Calculated properties

Compound, Symmetry, Theory, Mean imaginary part of the interband dielectric function from 800 to 2500 nm
Mo2Ni5Ir2, P-1, r²SCAN, 74
Nb3AuGa2, Cmmm, r²SCAN, 33
Zr5Sn3Si, "P63/mcm, hexagonal", r²SCAN, 25
La2Ru2B2C, "C2/m, monoclinic", r²SCAN, 23
Nb3V8Mo, P3m1, r²SCAN, 52
LaRuZnGa2, "P4/mmm, tetragonal", r²SCAN, 13
Ca2Zn4InAl3, "P-4m2, tetragonal", r²SCAN, 16
Y2FeNiC, "P4/mmm, tetragonal", r²SCAN, 26